DFT results

ε-HfH2 (I4/mmm) / MACE-MPA-0 (machine-learned potential) (remark: doubtful: it relaxed to a cell whose proportions differ from the given one's by over 8%) / unit cell volume: 52.56 Å³ / number of atoms in the cell: 6 / volume per atom: 8.760 Å³
YTiZr6Cu4 (I4mm) / MACE-MPA-0 (machine-learned potential) / conventional cell volume (Z = 2): 470.3 Å³ / volume per atom: 19.60 Å³
Al4B4N7As (Pm) / rVV10 / volume of the conventional unit cell: 201.4 Å³ / number of formula units Z: 1
CsCl-type RuSi (Pm-3m) / GGA-PBE / volume of the unit cell: 25.42 Å³ / number of formula units Z: 1
YAl4N5 (Cmc2_1) / r2SCAN meta-GGA / unit-cell volume (Z = 4): 463.2 Å³ / volume per atom: 11.58 Å³
Ag5FeSi2O8 (C2) / PBE+U / cell volume: 457.3 Å³ / number of atoms in the cell: 32
InSb2Se4Br (C2/m) / PBE+D3 / unit-cell volume: 865.0 Å³ / number of atoms in the cell: 32
spinel ZnFe2O4 (Fd-3m) / r2SCAN+U / volume of the conventional unit cell (56 atoms): 603.1 Å³ / volume per atom: 10.77 Å³
Ta7Sb (F4_132) / r2SCAN meta-GGA / volume of the unit cell: 1178 Å³ / number of formula units Z: 8 / volume per atom: 18.40 Å³
Sc2TcCu (Fm-3m) / r2SCAN meta-GGA / unit-cell volume: 267.7 Å³ / number of formula units Z: 4
CaLa8Rh4 (C2/m) / r2SCAN meta-GGA / unit cell volume (Z = 2): 891.8 Å³ / volume per atom: 34.30 Å³
CoSi2 (Cmce) / r2SCAN meta-GGA / volume of the unit cell (24 atoms): 293.3 Å³
InGa2Ge3 (Imm2) / r2SCAN meta-GGA / volume of the unit cell: 277.8 Å³ / number of atoms in the cell: 12
Ga4Al3Sb4As3 (R3m) / GGA-PBEsol / conventional cell volume (hexagonal axes, Z = 3): 1100 Å³ / volume per atom: 26.20 Å³
rock salt NaF / PBE+SOC / cell volume (8 atoms): 104.8 Å³
HfSnS2Se2 (P2/m) / rev-vdW-DF2 / cell volume V: 146.2 Å³ / number of atoms in the cell: 6
gamma′-Pt3Al / MEAM (force field) / unit cell volume: 57.94 Å³ / number of formula units Z: 1 / volume per atom: 14.48 Å³
ordered Zr0.5Ti0.5Ir2Zn (P4/mmm) / r2SCAN meta-GGA / unit-cell volume (8 atoms): 118.8 Å³ / volume per atom: 14.85 Å³
Ca2AgZn2 (Immm) / r2SCAN meta-GGA / volume of the conventional unit cell: 229.6 Å³ / number of atoms in the cell: 10
CsAgAu2S2 (C2/m) / r2SCAN+rVV10 / cell volume V: 335.4 Å³ / number of formula units Z: 2
Nd3Co11B4 (P6/mmm) / r2SCAN meta-GGA / volume of the conventional unit cell: 220.3 Å³ / number of atoms in the cell: 18
MgHfN2 (I4_1/amd) / r2SCANh / conventional cell volume (Z = 4): 177.9 Å³ / volume per atom: 11.12 Å³
MgIn2Sn2 (P4/mbm) / r2SCAN meta-GGA / volume of the unit cell: 270.6 Å³ / number of atoms in the cell: 10 / volume per atom: 27.06 Å³
ordered Zn0.6Cd0.4S0.8Se0.2 (P1) / SevenNet-0+D3(BJ) (machine-learned potential) / cell volume: 222.3 Å³ / number of atoms in the cell: 10